Simulation summary

According to SevenNet-0 (machine-learned potential), D0a Cu₃Al has a conventional cell volume (8 atoms) of 99.32 Å³ and a volume per atom of 12.41 Å³.

According to rev-vdW-DF2, Y8C3N (R-3m) has a conventional cell volume (hexagonal axes) of 792.0 Å³ and a number of formula units Z of 3.

At the r2SCAN+rVV10 level, MgRuB (P6₂22, no. 180) shows a conventional cell volume (Z = 6) of 242.6 Å³.

At the r2SCAN+rVV10 level, ZnB₂Se₄ (Pc, no. 7) shows a conventional cell volume (14 atoms) of 258.3 Å³.

At the DFT-PBEsol level, Tl2PdF3Br (Amm2) shows a conventional cell volume of 305.7 Å³, a number of formula units Z of 2 and a volume per atom of 21.84 Å³.

According to DFT (r2SCAN), Mg₄AlSn (P4/mmm, no. 123) has a conventional cell volume (6 atoms) of 150.2 Å³ and a volume per atom of 25.04 Å³.

At the r2SCAN+rVV10 level, Cs₃H(SH)₂ (P4/n, no. 85) shows a conventional cell volume (32 atoms) of 825.3 Å³.

According to DFT (r2SCAN), Hg₂Te₂O₇ (C2/c, no. 15) has a conventional cell volume of 1204 Å³, a number of formula units Z of 8 and a volume per atom of 13.68 Å³.

According to optB86b-vdW, RaPdCl₆ (R-3m, no. 166) has a conventional cell volume (hexagonal axes, Z = 3) of 614.8 Å³.

At the PET-MAD-S 1.6 (machine-learned potential) level, TiTa₂Nb₃N₆ (Cm, no. 8) shows a conventional cell volume of 254.0 Å³ and a number of atoms in the cell of 24.

According to DFT-PBE, Cs5GdSe4 (P-4m2) has a conventional cell volume (20 atoms) of 1027 Å³.

According to DFT (r2SCAN), LuMn₆Al₆ (Imm2, no. 44) has a conventional cell volume (26 atoms) of 398.3 Å³.

According to DFT (r2SCAN), InYAl4 (P-3m1) has a conventional cell volume of 237.6 Å³ and a number of formula units Z of 2.

At the DFT (r2SCAN) level, Zr₃TiO₈ (Cmmm, no. 65) shows a conventional cell volume of 294.1 Å³ and a number of formula units Z of 2.

At the r2SCAN+U level, Ba₂Cu₅F₁₄ (C2/c, no. 15) shows a conventional cell volume of 1105 Å³ and a number of atoms in the cell of 84.

At the DFT (r2SCAN) level, Y2SiS (I41/amd) shows a conventional cell volume (16 atoms) of 372.5 Å³.

According to PET-OMat-S (machine-learned potential), TiTaVC₃ (I4mm, no. 107) has a conventional cell volume of 122.8 Å³ and a number of atoms in the cell of 12.

According to r2SCAN+rVV10, AlAsO3 (P21/c) has a conventional cell volume of 272.0 Å³ and a number of atoms in the cell of 20.

At the hybrid DFT (HSE06) level, CsKTeSe (P3m1, no. 156) shows a conventional cell volume of 180.9 Å³ and a number of formula units Z of 1.

According to r2SCAN+rVV10, CaPo (F-43m) has a conventional cell volume (8 atoms) of 374.6 Å³.

According to AM05, Ba2CdOsO6 (Fm-3m) has a conventional cell volume (Z = 4) of 575.7 Å³ and a volume per atom of 14.39 Å³.

According to MACE-MPA-0 (machine-learned potential), RhMnS₄ (P2₁/c, no. 14) has a conventional cell volume of 175.7 Å³, a number of formula units Z of 2 and a volume per atom of 14.64 Å³.

According to r2SCAN+rVV10, Cu₂TiTe₃ (C2/m, no. 12) has a conventional cell volume of 557.8 Å³, a number of formula units Z of 4 and a volume per atom of 23.24 Å³.

At the DFT (r2SCAN) level, In2O3 (P63/mmc) shows a conventional cell volume of 134.2 Å³, a number of atoms in the cell of 10 and a volume per atom of 13.42 Å³.